Simulation summary

hexagonal LiZnSb [P63mc, #186] by r2SCAN -> volume of the unit cell 121.7 Å³, number of atoms in the cell 6
MgY2O4 [I4/mmm] by r2SCAN -> volume of the unit cell (14 atoms) 166.6 Å³